Calculated properties

Q: What does optB86b-vdW give for hexagonal Sc3Co2Al4 [P-6] (spins antiparallel between neighbouring (0001) planes) (remark: doubtful: it includes the strain energy of another functional's geometry)?
A: The total energy with respect to the ferromagnetically initialised solution is 1.14 meV per Co atom.